Within r²SCAN, CsBaSn4 (F-43m) is found to have a width of the photon-energy interval showing hyperbolic behaviour of 0.00 eV, a C* value in CIELAB colour space of 16, a lightness L* of 83, a CIELAB a* of 1, a b* color value (+ yellow, − blue) of 16 and a smallest principal plasma frequency ħω_p of 5.82 eV.